With DFT-r2SCAN, we obtain for Zr2Fe2Ge2C (space group C2/m) a unit cell volume (Z = 2) of 206.4 Å³.